First-principles data

| compound | theory | remark | result |
|---|---|---|---|
| ZnGa₂O₄ (111)/InN (101̄0) interface, coincidence cell 2 | r2SCAN+rVV10 with HSE06 band edges | - | valence band offset ΔEv (positive if lower in InN) -1.97 eV; conduction band offset ΔEc (positive if lower in InN) 1.77 eV |
| GaS (0001)/c-BN (110) interface | r2SCAN+rVV10 with HSE06 band edges | - | valence band offset ΔEv (positive if lower in BN) 1.90 eV; conduction band offset ΔEc (positive if lower in BN) -1.61 eV |
| P63/mmc Na3Sb(0001) on Pnma MoO3(100) | r2SCAN+rVV10 with HSE06 band edges | - | valence band offset ΔEv (positive if lower in MoO₃) 2.95 eV; conduction band offset ΔEc (positive if lower in MoO₃) 0.638 eV |
| KF (100)/GaP (100) interface, coincidence cell 2 | r2SCAN+rVV10 with HSE06 band edges | - | valence band offset ΔEv (positive if lower in GaP) -5.00 eV; conduction band offset ΔEc (positive if lower in GaP) 1.19 eV |
| tetragonal ZrO₂ (101)/AlInN₂ (010) [wurtzite (10-10)] interface | r2SCAN+rVV10 with HSE06 band edges | - | valence band offset ΔEv (positive if lower in AlInN₂) -1.57 eV; conduction band offset ΔEc (positive if lower in AlInN₂) 1.60 eV |
| Fm-3m KBr(100) on P63/mmc BaAgSb(10-10) | r2SCAN+rVV10 with HSE06 band edges | - | valence band offset ΔEv (positive if lower in BaAgSb) -5.01 eV; conduction band offset ΔEc (positive if lower in BaAgSb) 0.152 eV |
| F-43m ZnS(110) on P-3m1 Ge2Sb2Te5(0001) | r2SCAN+rVV10 with HSE06 band edges | - | valence band offset ΔEv (positive if lower in Ge₂Sb₂Te₅) -1.85 eV; conduction band offset ΔEc (positive if lower in Ge₂Sb₂Te₅) 1.22 eV |
| Ca₄As₂O (001)/cubic ZnS (110) interface | r2SCAN+rVV10 with HSE06 band edges | - | valence band offset ΔEv (positive if lower in ZnS) 1.34 eV; conduction band offset ΔEc (positive if lower in ZnS) -0.20 eV |
| cubic SrZrO₃ (100)/SnO (001) interface | r2SCAN+rVV10 with HSE06 band edges | - | valence band offset ΔEv (positive if lower in SnO) -1.90 eV; conduction band offset ΔEc (positive if lower in SnO) 2.71 eV |
| hexagonal CdSe (112̄0)/BAs (110) interface | r2SCAN+rVV10 with HSE06 band edges | - | valence band offset ΔEv (positive if lower in BAs) -1.10 eV; conduction band offset ΔEc (positive if lower in BAs) -1.39 eV |
| F-43m InSb(111)A on R-3m Ba3P2O8(0001) | r2SCAN+rVV10 with HSE06 band edges | - | valence band offset ΔEv (positive if lower in Ba₃P₂O₈) 3.15 eV; conduction band offset ΔEc (positive if lower in Ba₃P₂O₈) -3.82 eV |
| TlErS₂ (0001)/ScVO₄ (100) interface | r2SCAN+rVV10 with HSE06 band edges | 4f levels left out | valence band offset ΔEv (positive if lower in ScVO₄) 3.96 eV; conduction band offset ΔEc (positive if lower in ScVO₄) 1.63 eV |